DFT results

We ran r2SCAN meta-GGA on Ca2HfTaAs4 (P2/m) and found that its Drude plasma frequency is 3.51 eV, its v$_F$,rms is 5.82 ×10⁵ m/s, its ρλ is 24.0 ×10⁻¹⁶ Ω m², its plasma frequency along the direction where it is lowest is 2.31 eV, its maximum plasma frequency is 4.19 eV and its ρλ along the most favorable axis is 17.4 ×10⁻¹⁶ Ω m². We ran r2SCAN+rVV10 on BaTiSe$_3$ (C222$_1$) and found that its Drude plasma frequency is 0.67 eV, its v$_F$,rms is 2.94 ×10⁵ m/s, its ρλ is 334 ×10⁻¹⁶ Ω m², its plasma frequency along the direction where it is lowest is 0.58 eV, its maximum plasma frequency is 0.82 eV and its ρλ along the most favorable axis is 237 ×10⁻¹⁶ Ω m². When Ca$_3$Pd$_3$Sn$_8$ (C2/m) is calculated with r2SCAN meta-GGA, the Drude plasma frequency is 3.10 eV, the v$_F$,rms is 4.55 ×10⁵ m/s, the ρλ is 25.3 ×10⁻¹⁶ Ω m², the plasma frequency along the direction where it is lowest is 2.56 eV, the maximum plasma frequency is 3.80 eV and the ρλ along the most favorable axis is 18.6 ×10⁻¹⁶ Ω m². When Ba$_2$Ag$_3$Zn$_2$ (Cmcm) is calculated with r2SCAN meta-GGA, the Drude plasma frequency is 3.14 eV, the v$_F$,rms is 4.20 ×10⁵ m/s, the ρλ is 23.3 ×10⁻¹⁶ Ω m², the plasma frequency along the direction where it is lowest is 2.56 eV, the maximum plasma frequency is 3.47 eV and the ρλ along the most favorable axis is 19.6 ×10⁻¹⁶ Ω m². When EuSb₂F₁₂ (C2) is calculated with r2SCAN+rVV10, the Drude plasma frequency is 0.55 eV, the v$_F$,rms is 1.05 ×10⁵ m/s, the ρλ is 317 ×10⁻¹⁶ Ω m², the plasma frequency along the direction where it is lowest is 0.54 eV, the maximum plasma frequency is 0.57 eV and the ρλ along the most favorable axis is 311 ×10⁻¹⁶ Ω m². When Zr$_2$MnAg (P4/mmm) is calculated with r2SCAN meta-GGA, the Drude plasma frequency is 4.92 eV, the v$_F$,rms is 5.24 ×10⁵ m/s, the ρλ is 11.0 ×10⁻¹⁶ Ω m², the plasma frequency along the direction where it is lowest is 4.92 eV, the maximum plasma frequency is 4.93 eV and the ρλ along the most favorable axis is 10.7 ×10⁻¹⁶ Ω m². We ran r2SCAN meta-GGA on La$_3$Ni$_8$Al (R3m) and found that its Drude plasma frequency is 2.27 eV, its v$_F$,rms is 2.30 ×10⁵ m/s, its ρλ is 23.4 ×10⁻¹⁶ Ω m², its plasma frequency along the direction where it is lowest is 1.72 eV, its maximum plasma frequency is 2.50 eV and its ρλ along the most favorable axis is 19.6 ×10⁻¹⁶ Ω m². When Ba$_2$Au$_7$Ga (P$\bar{4}$m2) is calculated with r2SCAN meta-GGA, the Drude plasma frequency is 4.15 eV, the v$_F$,rms is 7.18 ×10⁵ m/s, the ρλ is 21.1 ×10⁻¹⁶ Ω m², the plasma frequency along the direction where it is lowest is 2.72 eV, the maximum plasma frequency is 4.70 eV and the ρλ along the most favorable axis is 16.5 ×10⁻¹⁶ Ω m². We ran r2SCAN meta-GGA on ScMgNiGa (F$\bar{4}$3m) and found that its Drude plasma frequency is 5.35 eV, its v$_F$,rms is 5.46 ×10⁵ m/s and its ρλ is 10.0 ×10⁻¹⁶ Ω m². When YSc$_4$Ru$_5$ (P4/mmm) is calculated with r2SCAN meta-GGA, the Drude plasma frequency is 6.69 eV, the v$_F$,rms is 6.14 ×10⁵ m/s, the ρλ is 7.51 ×10⁻¹⁶ Ω m², the plasma frequency along the direction where it is lowest is 5.95 eV, the maximum plasma frequency is 7.02 eV and the ρλ along the most favorable axis is 6.91 ×10⁻¹⁶ Ω m². When MgRhAs (P4/nmm) is calculated with r2SCAN meta-GGA, the Drude plasma frequency is 3.44 eV, the v$_F$,rms is 4.01 ×10⁵ m/s, the ρλ is 18.1 ×10⁻¹⁶ Ω m², the plasma frequency along the direction where it is lowest is 3.25 eV, the maximum plasma frequency is 3.78 eV and the ρλ along the most favorable axis is 13.7 ×10⁻¹⁶ Ω m². When Sc6Cu5Zn (Cmmm) is calculated with r2SCAN meta-GGA, the Drude plasma frequency is 4.51 eV, the v$_F$,rms is 4.65 ×10⁵ m/s, the ρλ is 11.8 ×10⁻¹⁶ Ω m², the plasma frequency along the direction where it is lowest is 4.33 eV, the maximum plasma frequency is 4.66 eV and the ρλ along the most favorable axis is 11.3 ×10⁻¹⁶ Ω m². When Th$_4$GeAsTe$_2$ (P2/m) is calculated with r2SCAN+rVV10, the Drude plasma frequency is 3.54 eV, the v$_F$,rms is 4.46 ×10⁵ m/s, the ρλ is 18.8 ×10⁻¹⁶ Ω m², the plasma frequency along the direction where it is lowest is 2.92 eV, the maximum plasma frequency is 3.86 eV and the ρλ along the most favorable axis is 17.0 ×10⁻¹⁶ Ω m². We ran r2SCAN meta-GGA on Sc$_5$Ga$_3$ (C2/m) and found that its Drude plasma frequency is 1.59 eV, its v$_F$,rms is 1.55 ×10⁵ m/s, its ρλ is 33.4 ×10⁻¹⁶ Ω m², its plasma frequency along the direction where it is lowest is 1.13 eV, its maximum plasma frequency is 2.02 eV and its ρλ along the most favorable axis is 22.1 ×10⁻¹⁶ Ω m². When ThAg5 (F-43m) is calculated with r2SCAN meta-GGA, the Drude plasma frequency is 3.88 eV, the v$_F$,rms is 4.26 ×10⁵ m/s and the ρλ is 14.8 ×10⁻¹⁶ Ω m². When Y$_5$ScCu$_6$ (Immm) is calculated with r2SCAN meta-GGA, the Drude plasma frequency is 4.37 eV, the v$_F$,rms is 5.14 ×10⁵ m/s, the ρλ is 13.7 ×10⁻¹⁶ Ω m², the plasma frequency along the direction where it is lowest is 4.32 eV, the maximum plasma frequency is 4.44 eV and the ρλ along the most favorable axis is 13.5 ×10⁻¹⁶ Ω m². We ran r2SCAN meta-GGA on LaScZnAl (F$\bar{4}$3m) and found that its Drude plasma frequency is 3.31 eV, its v$_F$,rms is 3.80 ×10⁵ m/s and its ρλ is 18.5 ×10⁻¹⁶ Ω m². We ran r2SCAN meta-GGA on Y$_2$MgCu$_2$ (C2/c) and found that its Drude plasma frequency is 3.26 eV, its v$_F$,rms is 3.45 ×10⁵ m/s, its ρλ is 17.2 ×10⁻¹⁶ Ω m², its plasma frequency along the direction where it is lowest is 2.89 eV, its maximum plasma frequency is 3.79 eV and its ρλ along the most favorable axis is 13.9 ×10⁻¹⁶ Ω m². We ran r2SCAN meta-GGA on Ca$_2$LaAg$_2$Al$_7$ (R$\bar{3}$m) and found that its Drude plasma frequency is 3.95 eV, its v$_F$,rms is 5.47 ×10⁵ m/s, its ρλ is 19.0 ×10⁻¹⁶ Ω m², its plasma frequency along the direction where it is lowest is 2.89 eV, its maximum plasma frequency is 4.38 eV and its ρλ along the most favorable axis is 15.5 ×10⁻¹⁶ Ω m². When NiPt$_3$Zn$_4$ (I4/mmm) is calculated with r2SCAN meta-GGA, the Drude plasma frequency is 7.07 eV, the v$_F$,rms is 10.7 ×10⁵ m/s, the ρλ is 11.0 ×10⁻¹⁶ Ω m², the plasma frequency along the direction where it is lowest is 6.22 eV, the maximum plasma frequency is 8.53 eV and the ρλ along the most favorable axis is 7.56 ×10⁻¹⁶ Ω m². We ran r2SCAN meta-GGA on Ca$_7$Ag$_2$Au$_2$ (Imm2) and found that its Drude plasma frequency is 3.21 eV, its v$_F$,rms is 4.11 ×10⁵ m/s, its ρλ is 21.5 ×10⁻¹⁶ Ω m², its plasma frequency along the direction where it is lowest is 2.98 eV, its maximum plasma frequency is 3.41 eV and its ρλ along the most favorable axis is 19.8 ×10⁻¹⁶ Ω m². We ran r2SCAN meta-GGA on Ta$_3$Nb$_4$Sn (P4/mmm) and found that its Drude plasma frequency is 4.56 eV, its v$_F$,rms is 4.00 ×10⁵ m/s, its ρλ is 10.0 ×10⁻¹⁶ Ω m², its plasma frequency along the direction where it is lowest is 4.43 eV, its maximum plasma frequency is 4.82 eV and its ρλ along the most favorable axis is 9.32 ×10⁻¹⁶ Ω m². We ran r2SCAN meta-GGA on Fe$_3$Ni (Immm) and found that its Drude plasma frequency is 6.79 eV, its v$_F$,rms is 5.09 ×10⁵ m/s, its ρλ is 7.47 ×10⁻¹⁶ Ω m², its plasma frequency along the direction where it is lowest is 6.64 eV, its maximum plasma frequency is 7.08 eV and its ρλ along the most favorable axis is 5.79 ×10⁻¹⁶ Ω m². We ran r2SCAN meta-GGA on ScMg$_2$Au$_3$ (P$\bar{3}$m1) and found that its Drude plasma frequency is 5.57 eV, its v$_F$,rms is 7.30 ×10⁵ m/s, its ρλ is 12.3 ×10⁻¹⁶ Ω m², its plasma frequency along the direction where it is lowest is 5.51 eV, its maximum plasma frequency is 5.60 eV and its ρλ along the most favorable axis is 12.2 ×10⁻¹⁶ Ω m². When Pd7P3 (R-3) is calculated with r2SCAN meta-GGA, the Drude plasma frequency is 2.91 eV, the v$_F$,rms is 3.70 ×10⁵ m/s, the ρλ is 23.2 ×10⁻¹⁶ Ω m², the plasma frequency along the direction where it is lowest is 2.87 eV, the maximum plasma frequency is 3.00 eV and the ρλ along the most favorable axis is 21.9 ×10⁻¹⁶ Ω m². When HfVCAs (P$\bar{3}$m1) is calculated with r2SCAN meta-GGA, the Drude plasma frequency is 3.26 eV, the v$_F$,rms is 4.87 ×10⁵ m/s, the ρλ is 23.5 ×10⁻¹⁶ Ω m², the plasma frequency along the direction where it is lowest is 3.25 eV, the maximum plasma frequency is 3.26 eV and the ρλ along the most favorable axis is 23.2 ×10⁻¹⁶ Ω m². We ran r2SCAN meta-GGA on AuSn$_3$ (I4/mmm) and found that its Drude plasma frequency is 7.67 eV, its v$_F$,rms is 13.0 ×10⁵ m/s, its ρλ is 11.5 ×10⁻¹⁶ Ω m², its plasma frequency along the direction where it is lowest is 3.68 eV, its maximum plasma frequency is 9.02 eV and its ρλ along the most favorable axis is 8.54 ×10⁻¹⁶ Ω m². We ran r2SCAN meta-GGA on Ba$_2$Pd$_3$Ag (R$\bar{3}$m) and found that its Drude plasma frequency is 3.44 eV, its v$_F$,rms is 4.11 ×10⁵ m/s, its ρλ is 18.5 ×10⁻¹⁶ Ω m², its plasma frequency along the direction where it is lowest is 3.32 eV, its maximum plasma frequency is 3.67 eV and its ρλ along the most favorable axis is 17.3 ×10⁻¹⁶ Ω m². When Nb$_4$SnC$_2$Te (P$\bar{6}$m2) is calculated with r2SCAN meta-GGA, the Drude plasma frequency is 4.39 eV, the v$_F$,rms is 4.77 ×10⁵ m/s, the ρλ is 14.6 ×10⁻¹⁶ Ω m², the plasma frequency along the direction where it is lowest is 3.68 eV, the maximum plasma frequency is 4.71 eV and the ρλ along the most favorable axis is 11.7 ×10⁻¹⁶ Ω m². We ran r2SCAN meta-GGA on NbNi$_9$Sb$_2$ (P4/mmm) and found that its Drude plasma frequency is 2.25 eV, its v$_F$,rms is 2.42 ×10⁵ m/s, its ρλ is 27.1 ×10⁻¹⁶ Ω m², its plasma frequency along the direction where it is lowest is 1.24 eV, its maximum plasma frequency is 2.61 eV and its ρλ along the most favorable axis is 20.4 ×10⁻¹⁶ Ω m². We ran r2SCAN meta-GGA on HfPt$_2$Zn (Fm$\bar{3}$m) and found that its Drude plasma frequency is 6.66 eV, its v$_F$,rms is 8.03 ×10⁵ m/s and its ρλ is 9.12 ×10⁻¹⁶ Ω m². When Hf6IrTe2 (P-62m) is calculated with r2SCAN meta-GGA, the Drude plasma frequency is 3.50 eV, the v$_F$,rms is 4.43 ×10⁵ m/s, the ρλ is 18.0 ×10⁻¹⁶ Ω m², the plasma frequency along the direction where it is lowest is 1.75 eV, the maximum plasma frequency is 5.55 eV and the ρλ along the most favorable axis is 7.26 ×10⁻¹⁶ Ω m².